First-principles data

As2TeSe2 [R3m]; HSE06 + SOC; undoped Seebeck coefficient at 600 K in the density-of-states scattering model -540 μV/K; undoped Seebeck coefficient at 900 K in the density-of-states scattering model -356 μV/K
barium indium arsenide (BaIn2As2) [#10]; r2SCAN + SOC (remark: The undoped crystal's own electrons and holes change the coefficient by 10 μV/K or more up to 10¹⁸ per cm³ at 600 K and up to 10¹⁹ at 900 K, and the second set's often at heavier doping and lower temperature too. Those values hang on the gap, and on giving electrons and holes the same relaxation time. r2SCAN usually makes a gap too narrow. HSE06 gives these bands a gap of 0.67 eV); undoped Seebeck coefficient at room temperature in the density-of-states scattering model -766 μV/K; undoped Seebeck coefficient at 600 K in the density-of-states scattering model -411 μV/K; undoped Seebeck coefficient at 900 K in the density-of-states scattering model -278 μV/K
B20 RuSi; r2SCAN + SOC (remark: The undoped crystal's own electrons and holes change the coefficient by 10 μV/K or more up to 10¹⁹ per cm³ at 300 K, up to 10²¹ at 600 K and up to 10²¹ at 900 K, and the second set's often at heavier doping and lower temperature too. Those values, of which some even have their sign reversed, hang on the gap, and on giving electrons and holes the same relaxation time. HSE06 gives these bands a gap of 0.64 eV); undoped Seebeck coefficient at room temperature in the density-of-states scattering model 186 μV/K; undoped Seebeck coefficient at 600 K in the density-of-states scattering model 68 μV/K; undoped Seebeck coefficient at 900 K in the density-of-states scattering model 57 μV/K
AgGaTeS [#9]; HSE06 + SOC; undoped Seebeck coefficient at 900 K in the density-of-states scattering model -880 μV/K